DFT results

stannite Cu2HgSiTe4 [I-42m], Hg 4f7/2 core level by hybrid DFT (HSE06) => binding energy relative to the valence band maximum 98.87 eV